Calculated properties

crystal, symmetry, theory, total spin moment [μB per formula unit]
monoclinic Na2AuCoO4, Cm, WC, 0.00
rhombohedral KNa2TlBr4, R-3m, r²SCAN+rVV10, 0.00